At the HSE06 with spin-orbit coupling level, CaMg4Se4S in I4/m shows an excess of the least direct gap over the band gap by HSE06 with spin-orbit coupling of 0.53 eV and a narrowing of HSE06's band gap by spin-orbit coupling of 0.12 eV. According to HSE06 with spin-orbit coupling, tetragonal Bi1 Hf2 Lu1 Pt3 Sn2 in I-4m2 has an excess of the least direct gap over the band gap by HSE06 with spin-orbit coupling of 0.00 eV and a narrowing of HSE06's band gap by spin-orbit coupling of 0.10 eV.